1. TaInO4 (space group C2/m): DFT (r2SCAN) static relative permittivity 14.4
2. InPbAgS3 (space group Cm): DFT (PBEsol) static relative permittivity 11.8
3. BaGeF6 (space group R-3): DFT (PBEsol) static relative permittivity 7.1
4. In2YKCl6 (space group R3): DFT (PBEsol) static relative permittivity 12.2
5. RbKAuAs (space group P21/m), on the lattice of RbKAgAs: DFT (r2SCAN) (remark: doubtful) static relative permittivity 11.7
6. Ga2ZnSe2S2 (space group P1): DFT (r2SCAN) static relative permittivity 9.2
7. ordered Cs0.75Rb0.25O (space group C2): DFT (PBEsol) static relative permittivity 8.8
8. spinel Ni2GeO4: PBEsol+U static relative permittivity 9.3